With DFT (r2SCAN), we obtain for Zr2Cd in I4/mmm a mean on site force constant (Zr) of 112 N/m and a mean on site force constant (Cd) of 70 N/m. With r2SCAN+U, we obtain for α-Co2P2O7 in P21/c a mean on site force constant (Co) of 165 N/m, a mean on site force constant (P) of 1005 N/m and a mean on site force constant (O) of 365 N/m. Calculations on MnSeO4 (manganese(II) selenate) in Pnma with r2SCAN+U yield a mean on site force constant (Mn) of 128 N/m, a mean on site force constant (Se) of 930 N/m and a mean on site force constant (O) of 257 N/m. With DFT (r2SCAN), we obtain for MgCN2 (magnesium carbodiimide) in I-42d a mean on site force constant (Mg) of 174 N/m, a mean on site force constant (C) of 914 N/m and a mean on site force constant (N) of 538 N/m. Calculations on CrTiVSe4 in Cm with DFT (r2SCAN) yield a mean on site force constant (Cr) of 142 N/m, a mean on site force constant (Ti) of 135 N/m, a mean on site force constant (V) of 125 N/m and a mean on site force constant (Se) of 133 N/m. Calculations on Ag3MnF7 in Cm with r2SCAN+U yield a mean on site force constant (Ag) of 90 N/m, a mean on site force constant (Mn) of 374 N/m and a mean on site force constant (F) of 87 N/m. Calculations on Y(CN2)F in P2_1/m with DFT (r2SCAN) yield a mean on site force constant (Y) of 206 N/m, a mean on site force constant (C) of 904 N/m, a mean on site force constant (N) of 519 N/m and a mean on site force constant (F) of 108 N/m. Calculations on MgP in P42/mnm with DFT (r2SCAN) yield a mean on site force constant (Mg) of 95 N/m and a mean on site force constant (P) of 152 N/m. With DFT (r2SCAN), we obtain for Bi2GeO5 in Cmc2_1 a mean on site force constant (Bi) of 197 N/m, a mean on site force constant (Ge) of 546 N/m and a mean on site force constant (O) of 197 N/m. With r2SCAN+U, we obtain for La5Mo2O12 in P1 a mean on site force constant (La) of 194 N/m, a mean on site force constant (Mo) of 429 N/m and a mean on site force constant (O) of 157 N/m. With r2SCAN+rVV10, we obtain for Ba3TlBr in P2_1/m a mean on site force constant (Ba) of 37 N/m, a mean on site force constant (Tl) of 39 N/m and a mean on site force constant (Br) of 32 N/m. Calculations on Y5Ge2O12 in C2/m with DFT (r2SCAN) yield a mean on site force constant (Y) of 194 N/m, a mean on site force constant (Ge) of 317 N/m and a mean on site force constant (O) of 185 N/m. With DFT (r2SCAN), we obtain for ZnPdO3 in R-3 a mean on site force constant (Zn) of 137 N/m, a mean on site force constant (Pd) of 593 N/m and a mean on site force constant (O) of 226 N/m. Calculations on Ca5V3O12F (calcium vanadate fluoride) in P-1 with DFT (r2SCAN) yield a mean on site force constant (Ca) of 111 N/m, a mean on site force constant (V) of 844 N/m, a mean on site force constant (O) of 241 N/m and a mean on site force constant (F) of 65 N/m. With r2SCAN+rVV10, we obtain for LiSb2F7 in Pnma a mean on site force constant (Li) of 65 N/m, a mean on site force constant (Sb) of 325 N/m and a mean on site force constant (F) of 114 N/m. With DFT (r2SCAN), we obtain for Cu2SnS3 (dicopper tin trisulfide) in Cc a mean on site force constant (Cu) of 60 N/m, a mean on site force constant (Sn) of 187 N/m and a mean on site force constant (S) of 137 N/m. Calculations on LaCu in Pnma with DFT (r2SCAN) yield a mean on site force constant (La) of 62 N/m and a mean on site force constant (Cu) of 52 N/m. Calculations on W2Se3S in P-6m2 with r2SCAN+rVV10 yield a mean on site force constant (W) of 385 N/m, a mean on site force constant (Se) of 212 N/m and a mean on site force constant (S) of 210 N/m. With DFT (r2SCAN), we obtain for Ag6GeO4(SO4) in I41/amd a mean on site force constant (Ag) of 90 N/m, a mean on site force constant (Ge) of 528 N/m, a mean on site force constant (S) of 1112 N/m and a mean on site force constant (O) of 273 N/m. With DFT (r2SCAN), we obtain for LaZnInS3 in Pnma a mean on site force constant (La) of 109 N/m, a mean on site force constant (Zn) of 91 N/m, a mean on site force constant (In) of 23 N/m and a mean on site force constant (S) of 88 N/m. Calculations on BaAg2SnSe2S2 in C2 with r2SCAN+rVV10 yield a mean on site force constant (Ag) of 56 N/m, a mean on site force constant (Ba) of 55 N/m, a mean on site force constant (Sn) of 217 N/m, a mean on site force constant (Se) of 104 N/m and a mean on site force constant (S) of 108 N/m.